Calculated properties

formula	space group	method	remark	result
NdPtGa$_3$	I$\bar{4}$m2	DFT-r2SCAN	-	volume of the unit cell (Z = 2) 189.0 Å³
MnRh2O4	Pnma	r2SCAN+U	-	unit cell volume (28 atoms) 290.4 Å³
Au4NiGa	Cmmm	DFT-PBEsol	-	unit cell volume 186.0 Å³; number of atoms in the cell 12
K	Fm-3m	DFT-PBEsol	doubtful	cell volume V (4 atoms) 284.1 Å³; volume per atom 71.02 Å³
GaPOS$_3$	P1	MACE-MPA-0 (machine-learned potential)	-	cell volume (6 atoms) 131.7 Å³
SbBN$_2$	Cmm2	rev-vdW-DF2	-	conventional cell volume (Z = 2) 101.9 Å³
ReW$_2$MoO$_{12}$	P4mm	DFT-PBEsol	-	unit cell volume 219.0 Å³; number of formula units Z 1; volume per atom 13.69 Å³
C$_{15}$H$_{14}$BrN$_3$O$_4$	P2$_1$	r2SCAN+rVV10	-	conventional cell volume (74 atoms) 718.5 Å³